DFT results

ZrPdIn (#194) by DFT (r2SCAN) -> K0 126 GPa
Hf2ZrN (#5) by DFT-PBEsol -> K0 156 GPa
Ta2CrB2 (#127) by DFT-PBEsol -> K0 298 GPa
La4Rh4O11 (Pm) by DFT (r2SCAN) -> K0 171 GPa
La3Zn4Ga4 (#71) by DFT (r2SCAN) -> K0 72 GPa
Gd9Bi5O5 (#85) by DFT (r2SCAN) -> K0 75 GPa
SrIr2Si2 (#139) by DFT (r2SCAN) -> K0 116 GPa
KBBr3 (#14) by DFT (r2SCAN) -> K0 12 GPa